Simulation summary

Within LAK, HgBe₄Se₄Te [Imm2] (remark: doubtful) is found to have an effective mass of electrons of 0.58 m_e.